Computed values

## monoclinic Hf2S5SeV (Cm), under 1 GPa pressure
hybrid DFT (HSE06) results
remark: doubtful
calculated band gap: 0.5 eV

## orthorhombic Np2Rb2Se5 (Cmce)
r2SCAN+rVV10 results
saturation magnetic polarisation J_s: 0.27 T
spin polarization at E_F: 100 %

## beta-gallium nitride, C_{N} center, in the growth regime where the defect forms most readily
r2SCAN with HSE06 band edges results
remark: further charges may be stable
ΔH_f (E_F = E_VBM + E_g/2): 2.09 eV

## quadruple perovskite YCu3Fe4O12 (Im-3)
r2SCAN+U results
energy offset ΔE to the next same-spin valence band: 0.00 eV

## (01-12)-oriented trigonal AgAu2CaGa2 surface (P-3m1), outermost layer Au, subsurface Ga
DFT (r2SCAN) results
direction-averaged surface stress (tensile positive): 1.5 N/m

## (100)-oriented tetragonal CrCuO3SSr2 surface (P4/nmm), 5.8 Å thick film
hybrid DFT (HSE06) results
γ_surf: 1.0 J/m2

## rhombohedral AlAsInP (R3m)
DFT-PBEsol results
minimum optical phonon frequency ω_min at the Γ point (imaginary modes negative): 59.79 cm-1
directionally averaged lattice thermal conductivity κ_L at 300 K: 31.30 W/(m·K)
lattice contribution to the thermal conductivity normal to the c axis at 300 K: 33.59 W/(m·K)
phonon thermal conductivity along the c-axis at 300 K: 26.71 W/(m·K)
isotropic average of the lattice thermal conductivity tensor at 300 K in the absence of isotopic disorder: 31.39 W/(m·K)

## CuI(110) (F-43m)/AlSb(110) (F-43m) interface
r2SCAN+rVV10 with HSE06 band edges results
remark: not checked against measurements
valence band lineup (CuI measured from AlSb): -0.58 eV
conduction band lineup (CuI measured from AlSb): 0.42 eV

## hexagonal C5Mn2SiTi4 (P63/mmc), double counting: fixed, bands: r2scan, kelvin: 600
r2SCAN+DMFT at 600 K with a fixed double counting results
spectral weight on magnetic ions normalised to the total at the poorer edge of the DMFT energy gap, assigned 0 if there is no gap or a broad band sets it: 0.00 %

## Cr (Im-3m)
DFT (LDA) results
bulk modulus B_0: 303 GPa
experimental value: bulk modulus = 160.2 GPa

## Na2PuO3 (C2/c)
DFT (r2SCAN) results
effective mass of holes in the b direction: 1.8 m_e
a-axis hole mass m_h,a: 3.2 m_e

## CuScS2(11-20) (P3m1)/CuAlS2(110) (I-42d) stack
r2SCAN+rVV10 results
ideal work of separation: 0.614 J/m2
shortest film–substrate distance: 2.24 Å
interface dipole: -0.637 eV

## orthorhombic CaGePt (Imm2)
DFT (r2SCAN) results
E_f: -1.0 eV per atom

## tetragonal Ga2GeN4Zn (I-42m), Al_{Ge} center, in equilibrium with the competing phases the host would decompose into
r2SCAN with HSE06 band edges results
remark: further charges may be stable
energy of formation for net charge +1 with the electron chemical potential at the VBM: 2.51 eV
energy of formation for net charge 0 with the electron chemical potential at the VBM: 2.23 eV
energy of formation for net charge -1 with the electron chemical potential at the VBM: 2.60 eV

## monoclinic Ga3In3SSe5 (Cm)
r2SCAN+D3(BJ) results
hole effective mass (harmonic mean over directions): 0.318 m_e

## MgGa2O4 (P4122), interstitial H
r2SCAN with HSE06 band edges results
(+/−) thermodynamic transition level above the valence band edge: 4.27 eV
(+/−) thermodynamic transition level below the conduction band edge: 0.49 eV